Computed values

Compound & Symmetry & System & Functional & Remark & Result \\
\hline
Ca3PdN & Pm-3m & - & DFT-r2SCAN & - & unscreened plasma energy of the conduction electrons 3.72 eV; position of the lowest plasmon resonance 1.28 eV; width Δ(ħω) of the transparency band above the plasmon 0.00 eV; solar absorptance of an opaque sample 58 %; VLT (10 nm film) 38 %; average interband dielectric loss factor ε″ over the 800–2500 nm band 2.6 \\
ZrHfSnSe6 & #156 & - & r²SCAN+rVV10 & - & second-order elastic constant C33 33.81 GPa; second-order elastic constant C44 9.25 GPa; Poisson's ratio νH in the Hill approximation 0.233 \\
ZnC2O4 & P21/c & - & r²SCAN shifted to the HSE06 gap & - & refractive index n (λ → ∞) 1.72; optical dielectric constant 2.96; n at 589 nm 1.74; long-wavelength birefringence 0.275; birefringence at a wavelength of 589 nm 0.289; Vd 49 \\
BaFe2Se3 & #62 & - & revPBE+D3 & - & formation energy from the elements -0.9 eV atom⁻¹ \\
BaYGaTaN3 & #63 & - & a learned potential, on a structure that the potential relaxed and DFT didn't & - & MLIP-relaxed volume (no DFT relaxation) 17.21 A^3/atom; energy of formation ΔEf from a machine-learned interatomic potential at the geometry optimized with that potential rather than DFT -1.244 eV atom⁻¹; MLIP energy above competing phases (MLIP-relaxed structure, no DFT relaxation) 58 meV atom⁻¹ \\
La3BiSe2 & #164 & (10-10)-oriented surface, slab thickness = 11.4 Å & DFT-r2SCAN & - & density of states within about 0.2 eV of the Fermi energy 0.589 states/eV per atom \\
kurgantaite (SrCaB5O9Cl·H2O) & - & - & DFT-r2SCAN & - & magnitude of the Ca quadrupole coupling constant 1.56 MHz; highest ν_NQR(Ca) 0.324 MHz; Vzz(Cl) 2.55 ×10²¹ V/m²; η of the EFG at Cl 0.96; magnitude of the Cl quadrupole coupling constant 5.05 MHz; highest ν_NQR(Cl) 2.88 MHz \\
RbTlSe & #156 & - & r²SCAN+rVV10 & - & Vzz(Se) -4.82 ×10²¹ V/m²; η of the EFG at Se 0.00 \\
HfSiO4(101) [I4_1/amd] covered by Pt2Si(112) [I4/mmm] & - & - & r²SCAN+rVV10 & - & minimum interfacial distance 1.78 Å; interface dipole potential step ΔV 1.56 eV \\
Hf6Al2N & #225 & - & PBEsol + spin-orbit coupling & - & phonon cutoff energy 65 meV \\
RbBiF6 & #148 & (11-20)-oriented surface, slab thickness = 7.8 Å & DFT-HSE06 & - & theoretical smallest direct gap 5.546 eV \\
Cu4InSn & #216 & - & DFT-r2SCAN & - & theoretical E_gap 0.0 eV \\
sodalite-type Mg4P6N12S & - & at a temperature of 300 K & DFT-r2SCAN & - & median velocity of the phonons responsible for heat conduction 4.7 km s⁻¹ \\
BiCrI6 & C2 & - & r²SCAN+U+rVV10 & - & hull distance 24 meV atom⁻¹; volumetric mass density 5.42 g/cm3; energy of formation including the spin-orbit interaction -0.470 eV atom⁻¹ \\
Fe3Se4S2 & #6 & - & Boltzmann equation in r²SCAN & - & max-to-min anisotropy ratio of the phonon thermal conductivity at 300 K from r²SCAN BTE calculations 1.84; lattice contribution to the thermal conductivity along the least conducting axis at 300 K, calculated by solving the BTE with the r²SCAN functional 13.45 W m⁻¹ K⁻¹; mean relative phonon linewidth at 300 K (r2SCAN) 0.3 %; κl,avg (300 K, phonon BTE, r2SCAN) 17.74 W m⁻¹ K⁻¹ \\
CdZn2O3 & #6 & point defect Va_O^{0} (site 1 of 6), 24-atom supercell, referenced to the pure elements & DFT (LDA) & doubtful: it includes the strain energy of another functional's geometry & formation enthalpy 3.3 eV \\
Mg3PdGa & #59 & - & DFT-r2SCAN & - & single-crystal elastic constant C44 17.1 GPa; single-crystal elastic constant C55 39.6 GPa; single-crystal elastic constant C66 29.3 GPa \\
AgAl3As2Te2 & P-4m2 & As vacancy & r²SCAN+rVV10 with HSE06 band edges & further charges may be stable & emission linewidth at 300 K for electron capture by the +1 charge state 0.35 eV \\
CaNiSi & #62 & - & DFT-r2SCAN & - & net magnetic moment μ 0.0 Bohr magnetons per atom \\
Co3Ni4Pt & #123 & (111)-oriented surface & DFT-r2SCAN & - & E_surf 2.3 J/m² \\
Ir4GaSn2Pb & #187 & 1/1 SL & DFT-r2SCAN & - & density of states within about 0.4 eV of the Fermi energy 0.439 states/eV per atom \\
YSc3Se2 & #12 & - & DFT-r2SCAN & - & volume 23 A^3/atom \\
SnO(SO4) & C2/c & - & DFT-r2SCAN & - & hull distance 24 meV atom⁻¹; atomisation energy per atom 4.43 eV atom⁻¹; volumetric mass density 4.15 g/cm3; energy of formation including the spin-orbit interaction -1.512 eV atom⁻¹ \\
Sr2MgBiSb & Cmc21 & Li on Sr's site, site 4a at 0 0.03 0, in the growth that favours it most & r²SCAN+rVV10 with HSE06 band edges & - & ΔHf (EF = E_VBM + Eg/2) 0.74 eV \\
Ba6Ca5 & #71 & - & DFT-r2SCAN & - & net magnetic moment μ 0.0 Bohr magnetons per atom \\
K4Y3ScO8 & #166 & - & DFT-r2SCAN & - & hole effective mass in the ab plane 1.7 m_e; c-axis hole effective mass 6.9 m_e \\
Ca3InN3 & #63 & - & DFT-r2SCAN & - & dimensionless Fröhlich coupling strength for electrons 0.652; conduction-band polaron binding energy 35 meV; hole Fröhlich parameter αh 1.18; polaron binding energy Ep (holes) 64 meV; averaged LO-phonon energy ELO 53 meV \\
laurionite-type Pb(OH)I & - & - & DFT-r2SCAN & - & formation energy from the elements -1.1 eV atom⁻¹ \\
La3YO6 & #206 & (111)-oriented surface, 3 O termination above 3 O and 3 O, from the bulk band edges & DFT-r2SCAN & - & surface ionisation energy 5.3 eV \\
Li3PuSb2 & #164 & - & DFT-r2SCAN & - & mean Li Bader volume 3.9 Å^3; mean Pu Bader volume 24.4 Å^3; mean Sb Bader volume 48.6 Å^3 \\
L21 MnRh2Al & - & - & vdW-DF2 & - & net magnetic moment μ 1.0 Bohr magnetons per atom \\
O'3-NaMnO2 & - & at a temperature of 600 K & r²SCAN+U & - & phonon frequency below which 50% of the heat is carried 158 cm^-1; phonon frequency below which 90% of the heat is carried 451 cm^-1 \\